compound	space group	theory	remark	result
ScCu<sub>2</sub>Al<sub>3</sub>	#191	r2SCAN	-	conventional cell volume (Z = 1) 93.42 Å³
RuTlF<sub>6</sub>	#166	PBEsol	-	volume of the conventional unit cell (hexagonal axes, Z = 3) 383.4 Å³
Bi<sub>2</sub>SbAsSe<sub>3</sub>Te<sub>3</sub>	#6	PBE+D3(BJ)	-	cell volume (10 atoms) 287.3 Å³; volume per atom 28.73 Å³
HgSnS<sub>3</sub>	#20	r2SCAN+rVV10	-	volume of the unit cell 525.8 Å³; number of atoms in the cell 20; volume per atom 26.29 Å³
distrontium stannate	#138	r2SCAN	-	volume of the conventional unit cell 416.6 Å³; number of formula units Z 4; volume per atom 14.88 Å³
EuRhGaGe	#62	r2SCAN	-	unit cell volume 316.6 Å³; number of formula units Z 4; volume per atom 19.79 Å³
Na<sub>2</sub>BiGaBr<sub>6</sub>	#146	r2SCAN+rVV10	-	volume of the unit cell (hexagonal axes) 950.4 Å³; number of atoms in the cell 30
phase II disodium sulfate	-	r2SCAN+rVV10	-	unit-cell volume 338.0 Å³; number of atoms in the cell 28
WTaAs<sub>3</sub>	#12	PET-OMat-S (machine-learned potential)	-	volume of the conventional unit cell (Z = 4) 371.9 Å³
AgHg<sub>2</sub>GaSe<sub>4</sub>	#121	SOGGA	-	volume of the conventional unit cell (16 atoms) 420.0 Å³; volume per atom 26.25 Å³
Hf<sub>3</sub>TiO<sub>8</sub>	#38	PBEsol	-	unit cell volume 253.1 Å³; number of formula units Z 2; volume per atom 10.54 Å³
Ba9Bi2Te6	Cmcm	r2SCAN+rVV10	-	volume of the unit cell (68 atoms) 3083 Å³
SrLaPt<sub>2</sub>Sb<sub>2</sub>	#164	HSE06	-	unit cell volume 157.8 Å³; number of formula units Z 1
Na<sub>3</sub>GdMn<sub>2</sub>O<sub>6</sub>	#2	r2SCAN+U+rVV10	-	unit cell volume 143.8 Å³; number of formula units Z 1
ScMnC<sub>2</sub>	#166	SevenNet-0 (machine-learned potential)	doubtful: it relaxed to a cell whose proportions differ from the given one's by over 8%	unit-cell volume (hexagonal axes) 117.5 Å³; number of formula units Z 3; volume per atom 9.791 Å³
K<sub>2</sub>TaBiO<sub>6</sub>	#225	r2SCAN	-	conventional cell volume 542.7 Å³; number of atoms in the cell 40
KBS2	R-3c	r2SCAN+rVV10	-	unit cell volume (hexagonal axes, Z = 18) 1724 Å³
HfZrRe<sub>2</sub>Si<sub>2</sub>	#38	PET-OMAD-S (machine-learned potential)	-	unit-cell volume 561.8 Å³; number of formula units Z 6; volume per atom 15.61 Å³
Cd<sub>3</sub>Zn<sub>2</sub>SeTe<sub>4</sub>	#44	PBEsol	-	unit cell volume (20 atoms) 606.3 Å³; volume per atom 30.31 Å³
kagome LuMn6Sn6	P6/mmm	PET-OMat-S (machine-learned potential)	-	conventional cell volume 230.9 Å³; number of atoms in the cell 13
Zr<sub>3</sub>Rh<sub>2</sub>PdIn<sub>3</sub>	#189	PBEsol	-	cell volume V 167.2 Å³; number of formula units Z 1
FePt<sub>2</sub>Ni	#123	PBEsol	-	conventional cell volume (Z = 1) 52.70 Å³
KCuCoS3	Cmcm	PBE	-	conventional cell volume (Z = 4) 463.9 Å³
tellurium	#5	PBE	-	cell volume V (6 atoms) 207.2 Å³